Ni5Sb (Cmmm) by r2SCAN meta-GGA → bare Drude plasma energy 4.12 eV, lowest unscreened intraband plasma energy over electric-field directions 3.79 eV, lowest plasmon energy 17.07 eV, plasmonic FOM (−Re ε/Im ε) at 633 nm 0.43, solar absorptance at zero transmittance 35 %, visible transmittance T_vis at a film thickness of 10 nm 24 %
CaPd3Au2 (P6/mmm) by r2SCAN meta-GGA → bulk elastic modulus 121 GPa
CGaHf2 (R-3m) by r2SCAN meta-GGA → E_form -0.77 eV atom⁻¹
Cr3NaSe3 (P63/m) by HSE06 hybrid DFT → calculated bandgap 1.54 eV
Ba3MnO24Sr5Ti7 (Cm) by r²SCAN+U shifted to the HSE06 gap → photon energy at which the direct absorption coefficient reaches 1 μm⁻¹ 3.54 eV, calculated E_onset − E_g 0.36 eV, photon energy at which the direct absorption coefficient reaches 10 μm⁻¹ 3.97 eV, absorption coefficient at 589 nm from direct transitions 0.00 per μm, ideal solar cell efficiency for a 0.5 μm thick absorber with direct absorption only 1.1 %
Nb3Te4 (P63/m) by PET-MAD-S 1.6 (machine-learned potential) → E_form -0.56 eV atom⁻¹
Al4PtSi (P4/mmm), neutral platinum vacancy, calculated in a cell of 24 atoms by HSE06 hybrid DFT → average DOS within approximately ±0.4 eV of the Fermi level 0.304 states/eV per atom
S2Se2VW (P1), neutral selenium vacancy (site 2 of 4), calculated in a cell of 24 atoms by r²SCAN+SOC → average DOS within approximately ±0.4 eV of the Fermi level 0.427 states/eV per atom
Li2Rb2SeTe (P4mm) by MS-PBEl → E_form -1.16 eV atom⁻¹
CaO6OsTi (C2) by r2SCAN meta-GGA → convex hull distance ΔE_hull 42 meV atom⁻¹, cohesive energy per atom 5.91 eV atom⁻¹, ρ 5.48 g/cm³, ΔE_f with SOC -2.361 eV atom⁻¹
ZrZnGa (P63/mmc) by r2SCAN meta-GGA → position of the reflectivity dip 420 nm, dip reflectivity R_dip 44 %
GaInSb7Sc5 (R3m) by r2SCAN meta-GGA → mean atomic volume 34.8 Å^3/atom